tetragonal RbAgO (I4/mmm) / r2SCAN meta-GGA / K0: 29 GPa
tetragonal Na2CaP4O12 (P4/nbm) / r2SCAN meta-GGA / K0: 69 GPa
tetragonal Cr3Si4 (I4/mmm) / r2SCAN meta-GGA / K0: 222 GPa
tetragonal Cu15Ti2V3S20 (P-42m) / r2SCAN meta-GGA / K0: 43 GPa
monoclinic K16ZnO2(CN2)7 (C2/m) / r²SCAN+rVV10 / K0: 36 GPa
Hf2Te3 (R-3) / r²SCAN+rVV10 / K0: 62 GPa
trigonal Tl3ClBr2 (P-3m1) / HSE06 hybrid DFT / K0: 17 GPa
tetragonal MnPd5Cu4 (P4/mmm) / r2SCAN meta-GGA / K0: 167 GPa
orthorhombic Y5Rh2In4 (Pbam) / r2SCAN meta-GGA / K0: 74 GPa
rhombohedral LiSbF6 (R-3) / r2SCAN meta-GGA / K0: 18 GPa
tetragonal Fe2Pd3Au (P4/mmm) / r2SCAN meta-GGA / K0: 172 GPa
hexagonal Ca5V3O12Cl (P6_3/m) / r2SCAN meta-GGA / K0: 74 GPa
tetragonal La3Ga2Al (P4/mmm) / r2SCAN meta-GGA / K0: 55 GPa
tetragonal Au6Pd (P4/mmm) / DFT (PBEsol) / K0: 155 GPa
tetragonal ZrNbGe (I4/mmm) / r2SCAN meta-GGA / K0: 152 GPa
trigonal Mg3In2Se6 (P-3m1) / r2SCAN meta-GGA / K0: 28 GPa